IrRuVMg [#216] was studied in DFT (r2SCAN) (remark: metallic, and in good metals electrons carry most of the heat), where its K/G equals 1.90, its longitudinal speed of sound equals 5.90 km/s, its vt equals 3.28 km/s, its Debye sound velocity vD equals 3.65 km/s, its ΘD equals 453 K and its minimum lattice contribution to the thermal conductivity equals 1.2 W/m-K.
Within r2SCAN+U shifted to the HSE06 gap, WLa2LiO6 [#14] is found to have a static refractive index n(0) of 2.25, a high-frequency dielectric constant of 5.05, a n(589 nm) of 2.43, a long-wavelength birefringence of 0.048, a birefringence (λ = 589 nm) of 0.205 and a threshold energy for direct absorption of 1 per micrometer of 1.75 eV.
FeLi3H7 [#8] was studied in DFT (r2SCAN), where its mean Bader charge on lithium atoms equals 0.89 e, its mean Bader charge on iron atoms equals 0.52 e and its mean Bader charge on hydrogen atoms equals -0.46 e.
Within r2SCAN+rVV10, La5As4Se [I4/mmm] is found to have a bulk modulus of 73 GPa.